DFT results

With r2SCAN meta-GGA, we obtain for Ag1 Rh2 Sn2 (space group P4/mbm, No. 127) a bulk modulus K of 149 GPa.
Calculations on B1 C1 Ga2 Ti6 (space group C2/m, No. 12) with DFT (PBEsol) yield a bulk modulus K of 147 GPa.
With r2SCAN+U, we obtain for Ca1 La1 O6 Ti2 (space group Pc, No. 7) a bulk modulus K of 180 GPa.
With r2SCAN meta-GGA, we obtain for B6 Ti2 Zr1 (space group P6/mmm, No. 191) a bulk modulus K of 252 GPa.
Calculations on Al1 Ba2 Pd2 (space group Fdd2, No. 43) with r2SCAN meta-GGA yield a bulk modulus K of 42 GPa.
With PET-MAD-S 1.6 (machine-learned potential), we obtain for As1 In1 S1 Zn1 (space group R3m, No. 160) a bulk modulus K of 60 GPa.
With r2SCAN meta-GGA, we obtain for Cu1 S2 Se2 V2 (space group F-43m, No. 216) a bulk modulus K of 91 GPa.
With DFT (PBEsol), we obtain for ordered ZnTe0.25Se0.75 (space group Pm-3m, No. 221) a bulk modulus K of 77 GPa.
With r2SCAN meta-GGA, we obtain for Cu2MnSb (space group P4/mmm) a bulk modulus K of 98 GPa.
With r2SCAN meta-GGA, we obtain for Mn6 Ta1 Ti1 (space group Pmm2, No. 25) a bulk modulus K of 96 GPa.
With r2SCAN meta-GGA, we obtain for Bi1 Cs2 F6 K1 (space group Fm-3m, No. 225) a bulk modulus K of 33 GPa.
With DFT (PBE), we obtain for gillespite (BaFeSi4O10) a bulk modulus K of 82 GPa. Measurements on it find a bulk modulus of 62 GPa (gillespite I (tetragonal), single crystal, isothermal, static compression).